At the r2SCAN meta-GGA level, B2 NiIn shows a volume of the unit cell (Z = 1) of 30.20 Å³. According to DFT (PBE), rock-salt HfB in Fm-3m has a volume of the unit cell of 113.1 Å³ and a number of atoms in the cell of 8. At the PET-OMat-S (machine-learned potential) level, S2 Se2 Tl3 V1 in Fmm2 shows a volume of the conventional unit cell of 949.3 Å³ and a number of atoms in the cell of 32. At the optB88-vdW level, Na4 P2 Sr1 in R-3m shows a volume of the unit cell (hexagonal axes) of 497.8 Å³, a number of atoms in the cell of 21 and a volume per atom of 23.70 Å³. At the vdW-DF3-opt2 level, Al1 As5 Ga1 In3 in R3m shows a volume of the unit cell (hexagonal axes) of 798.8 Å³, a number of formula units Z of 3 and a volume per atom of 26.63 Å³. According to DFT (PBEsol), As1 Nb1 O4 in P-1 has a unit cell volume of 322.3 Å³ and a number of atoms in the cell of 24. According to r2SCAN meta-GGA, Cu1 Se36 Zn36 in P3m1 has a volume of the conventional unit cell of 1650 Å³ and a number of formula units Z of 1. At the DFT-LDA level, Al2 Mg1 O6 Zr1 in R32 shows a conventional cell volume (hexagonal axes, 30 atoms) of 275.0 Å³. At the PET-OMAD-S (machine-learned potential) level, Hg1 Mg2 S4 Zn1 in P4mm (remark: doubtful: it relaxed to a cell whose proportions differ from the given one's by over 8%) shows a conventional cell volume of 147.8 Å³ and a number of atoms in the cell of 8. At the WC level, NbSi4C5 in I-4 shows a cell volume of 222.4 Å³ and a number of formula units Z of 2. According to HSE06 hybrid DFT, C2 Ge1 Mo2 Sn1 in I-4m2 has a cell volume V of 199.2 Å³, a number of formula units Z of 2 and a volume per atom of 16.60 Å³. According to r²SCAN+rVV10, Ca1 Ga1 O1 Sb1 in R3m has a unit-cell volume (hexagonal axes, 12 atoms) of 256.3 Å³. According to r2SCAN meta-GGA, Mo3 Ta1 Zr2 in P2/m has a volume of the conventional unit cell (6 atoms) of 107.2 Å³ and a volume per atom of 17.86 Å³. According to r²SCAN+U+rVV10, Fe1 O6 Rh1 S1 in C222 has a conventional cell volume (36 atoms) of 499.7 Å³. According to HSE06 hybrid DFT, Ge3 Ti5 in P6₃/mcm has a volume of the unit cell (Z = 2) of 253.3 Å³. At the MS1 level, Ni1 O6 Sr1 Te1 in P312 shows a unit-cell volume of 121.3 Å³ and a number of atoms in the cell of 9.